Crystal; Space group; Functional; Nearest neighbours (Fe–Al) [Å]; Nearest neighbours (Cr–Fe) [Å]; Nearest neighbours (Cr–Al) [Å]; Nearest neighbours (Cr–Mn) [Å]
Cr₂MnFeAl₂; No. 99; DFT (r2SCAN); 2.52; 2.53; 2.62; 2.68